DFT results

formula	symmetry	method	real relative permittivity (n² − k²) at 633 nm	absorptive part ε2 of the complex permittivity for 633 nm light
In2SrY	P4/mmm	r2SCAN meta-GGA	-2.8	26
CoCrTa	Imma	r2SCAN meta-GGA	2.0	34
Tl	P63/mmc	r2SCAN meta-GGA	-24	22
RhPtZn	Cm	r2SCAN meta-GGA	-14	22
Co3Ir	I4/mmm	r2SCAN meta-GGA	-7.0	26
SrRh2SnSb	P4/nmm	r2SCAN meta-GGA	-5.3	11
BaYZn4	P6/mmm	r2SCAN meta-GGA	-1.5	15
Co3Ge	Cmcm	r2SCAN meta-GGA	0.76	20
Hf2SbSe2	R-3m	r2SCAN+rVV10	7.1	7.5
CoFeGaMn	Pmmm	r2SCAN meta-GGA	-2.8	22
LaSr2Y	P4mm	r2SCAN meta-GGA	-6.6	15
CaTe3Y2	Immm	r2SCAN+rVV10	0.91	2.0
CuPrSn2	Cmcm	r2SCAN meta-GGA	-3.7	24
Ge4Si2Sr3	C2/m	r2SCAN meta-GGA	-1.2	10
AuHfInZr	P4mm	r2SCAN meta-GGA	-2.3	13
HfAl4C4	P-3m1	r2SCAN meta-GGA	9.8	7.7
Ba2Pd3Ag	R-3m	r2SCAN meta-GGA	1.1	16
BaHf3N4	P6_3/mmc	r2SCAN meta-GGA	-4.0	2.0
Ag4InMg3	R-3m	r2SCAN meta-GGA	-7.4	23
PdRu4Zr5	P4/mmm	r2SCAN meta-GGA	0.68	20
Cu3Pd2Zn	C2/m	r2SCAN meta-GGA	-10	14
CoFeRh2	I-4m2	r2SCAN meta-GGA	-3.7	36
FeSiZr	P4/nmm	r2SCAN meta-GGA	-0.13	19
BNb2Sb	P6_3/mmc	r2SCAN meta-GGA	3.8	17
Sc3RhAl2	P4/mmm	r2SCAN meta-GGA	1.1	27
LaYPdAu	F-43m	r2SCAN meta-GGA	1.7	8.5
BaPt2Sn4Sr	Amm2	r2SCAN meta-GGA	3.1	13
HoRu2Ge2	I4/mmm	r2SCAN meta-GGA	5.4	16
Ca2Sr2Zn3	R-3m	r2SCAN meta-GGA	-6.2	7.7
C7Nb10	C2/m	r2SCAN meta-GGA	4.2	22
NbSn2	P6_222	r2SCAN meta-GGA	11	29
Al4Ca2IrPt3	P-4m2	r2SCAN meta-GGA	-7.0	16